First-principles data

## AlCl3(110) surface in C2/m, terminated by Cl over Cl and Al
r2SCAN+rVV10 results
calculated forbidden gap width at the crystal surface: 5.11 eV

## La2ZnO4(111) surface in C2/m, terminated by Zn over O
r2SCAN results
calculated forbidden gap width at the crystal surface: 3.43 eV